Formula & Symmetry & Functional & Result \\
\hline
Cu$_{2}$Pd$_{3}$V & No. 123 & r2SCAN+SOC & unit-cell volume 80.83 Å³; number of atoms in the cell 6; volume per atom 13.47 Å³ \\
cadmium telluromolybdate & No. 113 & r2SCAN meta-GGA & cell volume (Z = 2) 255.1 Å³; volume per atom 14.17 Å³ \\
AlGa$_{2}$O$_{6}$Sc & No. 148 & r2SCAN meta-GGA & cell volume (hexagonal axes) 306.9 Å³; number of formula units Z 3 \\
monoclinic gallium(III) sulfide & No. 9 & r2SCAN meta-GGA & cell volume V 439.8 Å³; number of atoms in the cell 20; volume per atom 21.99 Å³ \\
Cl₆InKRb₂ & No. 14 & r2SCAN+rVV10 & cell volume V 608.6 Å³; number of formula units Z 2 \\
CGe$_{2}$Sn & No. 160 & HSE06 hybrid DFT & unit cell volume (hexagonal axes) 231.1 Å³; number of atoms in the cell 12; volume per atom 19.26 Å³ \\
Ge$_{4}$HfPd$_{6}$ & No. 187 & DFT (PBEsol) & unit cell volume (11 atoms) 171.4 Å³; volume per atom 15.58 Å³ \\
AsTeY$_{2}$ & No. 194 & r2SCAN meta-GGA & conventional cell volume 216.3 Å³; number of atoms in the cell 8 \\
La2Ir2Si & C2/c & DFT-LDA & volume of the unit cell 411.8 Å³; number of formula units Z 4 \\
La3Pd4 & R-3 & r2SCAN+rVV10 & volume of the conventional unit cell (hexagonal axes) 968.9 Å³; number of formula units Z 6 \\
GaNi$_{3}$O$_{8}$RuZn & No. 160 & r2SCAN+U & unit cell volume (hexagonal axes) 438.9 Å³; number of formula units Z 3 \\
BiGaO$_{2}$S & No. 99 & r2SCAN meta-GGA & unit cell volume 80.94 Å³; number of atoms in the cell 5 \\
Ag$_{7}$Bi$_{3}$ & No. 12 & HSE06 hybrid DFT & volume of the conventional unit cell (Z = 2) 429.9 Å³ \\
C$_{4}$Na & No. 12 & r2SCAN+rVV10 & volume of the unit cell 320.6 Å³; number of atoms in the cell 20 \\
Ba$_{2}$H$_{6}$NiPd & No. 225 & r2SCAN meta-GGA & unit cell volume 482.0 Å³; number of formula units Z 4 \\
Cs$_{6}$Cu$_{2}$SeSi$_{2}$Te$_{7}$ & No. 6 & r2SCAN meta-GGA & volume of the conventional unit cell 754.7 Å³; number of formula units Z 1 \\
ReMoWO9 & P3m1 & DFT-LDA & unit cell volume (12 atoms) 156.5 Å³; volume per atom 13.04 Å³ \\
BaIn2O4 & P21/m & r2SCAN meta-GGA & cell volume V 230.0 Å³; number of formula units Z 2 \\
AlAu$_{3}$GeLa & No. 10 & DFT (PBE) & volume of the conventional unit cell (6 atoms) 124.0 Å³ \\
AgCo$_{6}$Ni & No. 187 & EAM (force field) & unit cell volume 95.80 Å³; number of formula units Z 1; volume per atom 11.98 Å³ \\
CHfN$_{2}$W$_{2}$ & No. 139 & DFT (PBE) & unit cell volume 131.7 Å³; number of atoms in the cell 12 \\
PbSnP2 & R3m & PET-MAD-S 1.6 (machine-learned potential) & cell volume V (hexagonal axes) 385.2 Å³; number of atoms in the cell 12 \\
CoO$_{6}$Sr$_{2}$Ta & No. 225 & r2SCAN+U & volume of the conventional unit cell 469.6 Å³; number of atoms in the cell 40 \\
AlAs$_{4}$In$_{5}$Sb$_{2}$ & No. 25 & DFT (PBEsol) & cell volume 352.0 Å³; number of atoms in the cell 12 \\
wurtzite InN & P63mc & DFT-LDA & conventional cell volume (4 atoms) 59.93 Å³ \\
CaO$_{8}$V$_{3}$ & No. 12 & r2SCAN+U & unit cell volume (24 atoms) 319.2 Å³; volume per atom 13.30 Å³ \\
Cr & Pm-3n & r2SCAN meta-GGA & unit cell volume 91.68 Å³; number of atoms in the cell 8 \\
GdIn$_{3}$S$_{6}$ & No. 11 & r2SCAN meta-GGA & unit-cell volume 438.0 Å³; number of formula units Z 2 \\
CaGaN$_{3}$Sr$_{2}$ & No. 123 & DFT (PBEsol) & cell volume V (7 atoms) 125.8 Å³ \\
hcp ruthenium & - & HSE06 hybrid DFT & unit-cell volume 26.44 Å³; number of atoms in the cell 2 \\
GdRh$_{3}$Te$_{6}$ & No. 148 & r2SCAN+rVV10 & conventional cell volume (hexagonal axes, Z = 3) 808.5 Å³ \\
body-centered cubic tantalum & - & DFT (PBEsol) & volume of the conventional unit cell 35.30 Å³; number of atoms in the cell 2 \\